Calculated properties

With PET-OMat-S (machine-learned potential), we obtain for CuFe2Se4 (space group #12) a unit cell volume of 242.9 Å³ and a number of formula units Z of 2.
Calculations on Hf3Sb2S3 (space group #189) with MACE-MPA-0 (machine-learned potential) yield a cell volume of 179.7 Å³ and a number of formula units Z of 1.
With DFT (r2SCAN), we obtain for BaYPd2P2 (space group P-3m1) a unit cell volume (Z = 1) of 128.9 Å³.
Calculations on CaTiP2O8 (space group #12) with DFT (r2SCAN) yield a volume of the unit cell of 292.4 Å³, a number of atoms in the cell of 24 and a volume per atom of 12.18 Å³.
With r²SCAN+rVV10, we obtain for delta-WO3 a cell volume of 409.6 Å³, a number of atoms in the cell of 32 and a volume per atom of 12.80 Å³.
With PET-OMat-S (machine-learned potential), we obtain for GeSi7 (space group #146) a cell volume (hexagonal axes) of 450.8 Å³ and a number of formula units Z of 3.
With DFT (r2SCAN), we obtain for C15 LuRh2 a unit cell volume (Z = 8) of 410.2 Å³.
With DFT (r2SCAN), we obtain for Na2SiO3 (space group #9) a cell volume (Z = 4) of 298.1 Å³.
With r²SCAN+rVV10, we obtain for BaCu2O3 (space group #141) a volume of the unit cell of 355.0 Å³, a number of formula units Z of 4 and a volume per atom of 14.79 Å³.
Calculations on MgSeO4·2H2O (space group I-43d) with DFT (r2SCAN) yield a cell volume V (144 atoms) of 1424 Å³.
With DFT (r2SCAN), we obtain for Cs2NaSnOF5 (space group #107) a cell volume (Z = 2) of 360.6 Å³.
With DFT (PBEsol), we obtain for Y2IrGe (space group P21/m) a cell volume of 173.8 Å³ and a number of formula units Z of 2.